orthorhombic BiMnS₂Cl (Pnma)
functional: r²SCAN
m*_DOS (electrons): 0.77 mₑ
NC (300 K): 1.7e+19 cm⁻³
energy distance to the next-lowest conduction band with the same spin orientation: 0.00 eV
valence-band hole effective mass: 3.3 mₑ
valence band DOS mass: 3.8 mₑ
effective density of states in the valence band at room temperature: 1.9e+20 cm⁻³

hexagonal CeAgGe (P6₃mc)
functional: r²SCAN
m*_DOS (electrons): 0.87 mₑ
NC (300 K): 2e+19 cm⁻³
energy distance to the next-lowest conduction band with the same spin orientation: 0.19 eV
valence-band hole effective mass: 0.85 mₑ
valence band DOS mass: 1.2 mₑ
effective density of states in the valence band at room temperature: 3.2e+19 cm⁻³

tetragonal KPN₂ (I-42d)
functional: r²SCAN
m*_DOS (electrons): 1.3 mₑ
NC (300 K): 3.8e+19 cm⁻³
energy separation between the two lowest conduction bands: 0.46 eV
valence-band hole effective mass: 1.1 mₑ
valence band DOS mass: 1.7 mₑ
effective density of states in the valence band at room temperature: 5.6e+19 cm⁻³

cubic Na₆HgBr₆Cl₂ (Fm-3m)
functional: r2SCAN+rVV10
m*_DOS (electrons): 0.46 mₑ
NC (300 K): 7.8e+18 cm⁻³
energy separation between the two lowest conduction bands: 2.75 eV
valence-band hole effective mass: 2.0 mₑ
valence band DOS mass: 8.0 mₑ
effective density of states in the valence band at room temperature: 5.7e+20 cm⁻³